Computed values

| Formula | Space group | Theory | Result |
|---|---|---|---|
| BiHfSbO6 | P312 | r²SCAN | calculated band gap 2.95 eV |
| magnesium-doped GaAs with a dopant concentration of 10^17 cm⁻³, grown at 400 °C and anion share 0 | - | VASP (PBEsol) | log10 p (cm^-3) 17.01; common logarithm of the solubility per cubic centimeter 17.54; solute supersaturation Δμ -0.0780 eV |